Calculated properties

W3MoS4O4 (space group Pm), -2% uniaxial strain along [100] by r²SCAN+D3(BJ) -> largest W–ligand distance in the first coordination shell 2.067 angstrom, average transverse strain 0.524 %
Ta3WCo2 (space group Fmm2), +0.75% biaxial strain in the (001) plane by r²SCAN -> largest W–ligand distance in the first coordination shell 3.246 angstrom, ε⊥ (normal to the (001) plane) -0.779 %